Li4ZnP2 in R-3m, No. 166 by MACE-MPA-0 (machine-learned potential) → unit cell volume (hexagonal axes, 21 atoms) 380.1 Å³
ordered Hf1.5Zr0.5CN in Pmm2, No. 25 by optB88-vdW → volume of the unit cell (8 atoms) 98.57 Å³
BiP9 in P21/c by DFT-HSE06 → unit cell volume 1059 Å³, number of atoms in the cell 40
zincblende GaP by PBE+D3 → unit cell volume 166.4 Å³, number of formula units Z 4
ZrSi3C4 in P3m1, No. 156 by GFN1-xTB (tight binding) → volume of the unit cell 101.1 Å³, number of formula units Z 1
rocksalt YBi by DFT-r2SCAN → cell volume V 252.7 Å³, number of formula units Z 4
Hf5MnCo4 in P4/mmm, No. 123 by DFT-r2SCAN → volume of the unit cell (10 atoms) 157.9 Å³, volume per atom 15.79 Å³
ZrPtS2Se2 in Pm, No. 6 by MACE-MPA-0+D3(BJ) (machine-learned potential) → unit cell volume (6 atoms) 130.3 Å³, volume per atom 21.72 Å³
Pt5Ag in Cmmm, No. 65 by EAM (force field) → cell volume 180.7 Å³, number of atoms in the cell 12
AuCNS in R3m by DFT-r2SCAN → volume of the conventional unit cell (hexagonal axes, Z = 3) 252.5 Å³
Mn4CP in I422, No. 97 by DFT-HSE06 (remark: doubtful: it relaxed to a cell whose proportions differ from the given one's by over 8%) → unit-cell volume 146.4 Å³, number of atoms in the cell 12
Zn2SiO4 in I4/mmm by rigid-ion Morse (force field) → cell volume V 133.1 Å³, number of formula units Z 2, volume per atom 9.508 Å³
NaNb3O8 in Ibam, No. 72 by DFT-r2SCAN → cell volume 535.2 Å³, number of atoms in the cell 48
Mg4MnPd5 in P4/mmm by DFT-PBEsol (remark: not the ground state) → unit-cell volume (Z = 1) 152.8 Å³
BaVI4 in P2/m, No. 10 by rev-vdW-DF2 → unit-cell volume 239.2 Å³, number of atoms in the cell 6, volume per atom 39.87 Å³
Sc2Ti3Co3Pd12 in R-3m by DFT-r2SCAN → volume of the unit cell (hexagonal axes) 877.2 Å³, number of formula units Z 3
GeSn5C2 in R3m by DFT-r2SCAN → volume of the conventional unit cell (hexagonal axes) 535.0 Å³, number of formula units Z 3
Ba2SH2 in I4/mmm, No. 139 by B1WC → unit cell volume (Z = 2) 217.8 Å³
Zr2SnC MAX phase by DFT-PBEsol → unit cell volume (Z = 2) 140.9 Å³, volume per atom 17.61 Å³
Sn2GeSe6 in C2/m, No. 12 by MACE-MPA-0+D3(BJ) (machine-learned potential) → unit-cell volume (Z = 2) 439.4 Å³
LuScMn4C4 in F222, No. 22 by SOGGA11 → unit cell volume (40 atoms) 452.5 Å³
MgPdSn in F-43m, No. 216 by DFT-r2SCAN → unit cell volume (Z = 4) 250.0 Å³, volume per atom 20.83 Å³
Ag2SiO3 in Cmc21, No. 36 by DFT-r2SCAN → conventional cell volume 322.8 Å³, number of atoms in the cell 24
Na3MoBr7 in Cm by r2SCAN+U+rVV10 → conventional cell volume (Z = 2) 722.0 Å³
BaZnMoF7 in P21/c, No. 14 by r2SCAN+U → cell volume 555.6 Å³, number of atoms in the cell 40
SrRh2Ga2 in Fddd, No. 70 by DFT-r2SCAN → unit cell volume (Z = 8) 814.0 Å³
Hg3Zn3STe5 in P3m1, No. 156 by DFT-r2SCAN → cell volume 364.9 Å³, number of atoms in the cell 12
Ti2VSn in P4/mmm, No. 123 by MS-B86bl → cell volume V (Z = 1) 68.04 Å³
C14 Laves phase NbFe2 in P63/mmc, No. 194 by vdW-DF-cx → unit cell volume (12 atoms) 149.4 Å³
TaVSe8 in P422, No. 89 by DFT-PBEsol → volume of the conventional unit cell 212.2 Å³, number of formula units Z 1
ScMo5 in C2/m, No. 12 by vdW-DF3-opt1 → unit cell volume 191.8 Å³, number of atoms in the cell 12
ScVW in Imma by DFT (LDA) (remark: doubtful) → volume of the conventional unit cell (12 atoms) 199.7 Å³, volume per atom 16.64 Å³